* cesium indium bismuth bromide (Cs<sub>2</sub>InBiBr<sub>6</sub>) [Fm-3m], (001) in-plane biaxial strain of -1%: HSE06 hybrid DFT crystal density 4.279 g/cm³, average distance from each atom to its closest neighbor 3.135 angstrom, shortest Bi–neighbor distance in the first coordination shell 2.848 angstrom, maximum distance from Bi to its first-shell neighbors 2.863 angstrom, perpendicular strain ε<sub>⊥</sub> along the (001) normal 0.251 %